Simulation summary

With r2SCAN+rVV10, we obtain for CuPt3CrS5 in C2/m an enthalpy of formation of -0.57 eV/atom. With r²SCAN, we obtain for VCrAl in P3m1 an enthalpy of formation of -0.17 eV/atom.